compound, symmetry, system, method, result
Fe₄OF₇, Cm, -, r2SCAN+U, TCW -379 K; energy width of the spin-wave spectrum 52 meV
Na₅UO₆, C2/m, -, r²SCAN, mean phonon frequency 270 1/cm; Debye temperature θD from the average phonon frequency 518 K; maximum phonon gap width Δω_max 20 1/cm; E_ZPE 50.3 meV/atom; isochoric specific heat capacity (298 K) 0.569 J g⁻¹ K⁻¹
CsH₅I₂O₆F₄, P2₁/c, -, r²SCAN, calculated Eg 4.53 eV
Mn₃Rh₄Pd₂In₂Sn, Pmmn, (001) surface plane, r²SCAN, vacuum work function 4.56 eV